Simulation summary

We ran r2SCAN meta-GGA on NiHg (space group Pm-3m, #221) (-2.25% biaxial strain in the (001) plane) and found that its lowest optical phonon at the zone centre (negative if imaginary) is 169.7 cm⁻¹.
When GaPt₂Sc₃ (space group P4/mmm, #123) is calculated with r2SCAN meta-GGA, the field gradient Vzz (Ga) is 1.95 ×10²¹ V/m², the field gradient's asymmetry (Ga) is 0.00, the quadrupole coupling size (Ga) is 8.07 MHz and the highest NQR line (Ga) is 4.04 MHz.